Computed values

r2SCAN meta-GGA predicts that Y$_2$ScInN$_4$ (space group Cmmm) (-1.2% biaxial strain in the (001) plane) (remark: doubtful) has a mean electronic relative permittivity of 8.514 and a long-wavelength refractive index (mean over directions) of 2.918.
DFT (PBEsol) predicts that Be$_2$Zn$_2$TeS$_3$ (space group Pm) has a mean electronic relative permittivity of 6.449 and a long-wavelength refractive index (mean over directions) of 2.539.
r2SCAN+D3(BJ)-ATM predicts that CuGaC4P4 (space group P-43m) has a mean electronic relative permittivity of 3.477, a long-wavelength refractive index (mean over directions) of 1.865 and a birefringence (extraordinary less ordinary index) of 0.000.
DFT-LDA predicts that cubic perovskite CsMgCl3 (space group Pm-3m) has a mean electronic relative permittivity of 3.217, a long-wavelength refractive index (mean over directions) of 1.794 and a birefringence (extraordinary less ordinary index) of 0.000.
r2SCAN meta-GGA gives Si$_2$O$_3$ (space group P2$_1$/c) (remark: doubtful) a mean electronic relative permittivity of 6.062 and a long-wavelength refractive index (mean over directions) of 2.462. Experimentally, Si2O3 (phase not stated) has a refractive index of 1.55 (film, at 1000 nm).
r2SCAN+D4 predicts that bismite (Bi$_2$O$_3$) has a mean electronic relative permittivity of 5.918 and a long-wavelength refractive index (mean over directions) of 2.433. In the lab, it shows a refractive index of 2.45 (at 589 nm).
DFT (PBEsol) gives Ba2In2O5 (space group Ima2) (remark: doubtful) a mean electronic relative permittivity of 4.669 and a long-wavelength refractive index (mean over directions) of 2.161.
r2SCAN meta-GGA predicts that vacancy-ordered double perovskite Cs$_2$HfBr$_6$ has a mean electronic relative permittivity of 3.138, a long-wavelength refractive index (mean over directions) of 1.772 and a birefringence (extraordinary less ordinary index) of 0.000.
DFT (PBEsol) gives Cs$_3$RbTlBr$_5$ (space group P1) a mean electronic relative permittivity of 2.982 and a long-wavelength refractive index (mean over directions) of 1.727.
r2SCAN meta-GGA predicts that Ba$_2$ZrTiN$_4$ (space group P4mm) (remark: doubtful: two programs disagree under PBEsol) has a mean electronic relative permittivity of 7.165 and a long-wavelength refractive index (mean over directions) of 2.677.
r2SCAN meta-GGA predicts that Sr$_2$YAlAg$_2$Se$_6$ (space group Cm) (remark: doubtful) has a mean electronic relative permittivity of 7.314 and a long-wavelength refractive index (mean over directions) of 2.704.
DFT (PBEsol) gives ZnCd$_2$Te$_3$ (space group P3m1) (remark: doubtful) a mean electronic relative permittivity of 9.176 and a long-wavelength refractive index (mean over directions) of 3.029.
AK13 predicts that Hf3TiO8 (space group C2/m) (-2.4% biaxial strain in the (001) plane) has a mean electronic relative permittivity of 4.779 and a long-wavelength refractive index (mean over directions) of 2.186.
DFT (PBEsol) predicts that MgSiAs2 (space group Pna21) has a mean electronic relative permittivity of 10.14 and a long-wavelength refractive index (mean over directions) of 3.184.
DFT (PBEsol) gives Zn$_2$OS (space group I$\bar{4}$2d) (remark: doubtful) a mean electronic relative permittivity of 5.938 and a long-wavelength refractive index (mean over directions) of 2.437.
DFT (PBEsol) gives LaInSe$_3$ (space group P2$_1$/m) (on the lattice of YInSe3) a mean electronic relative permittivity of 7.704 and a long-wavelength refractive index (mean over directions) of 2.776.